DFT results

crystal; symmetry; case; method; result
Ta2Te9; C2/c; -; rev-vdW-DF2; D(E) averaged from about 0.4 eV below to about 0.4 eV above E_F 0.354 states/eV per atom
tetragonal HfZr4Co5; P4/mmm; -; r²SCAN; "shear modulus of elasticity 70.7 GPa; modulus of elasticity 181 GPa; ν 0.28; mass density 8.49 g/cc; bulk modulus B 137 GPa; universal anisotropy index A^U 0.01"
corundum (aluminum(III) oxide); -; Cl_O-Cl_O pair; PBE0; binding energy of the complex for (Cl_O-Cl_O)^{+2} from Cl_O^{+1} + Cl_O^{+1} (positive if bound) 0.10 eV
orthorhombic YMgPt2Ga4; Amm2; -; r²SCAN; DOS at E_F 0.32 per eV per atom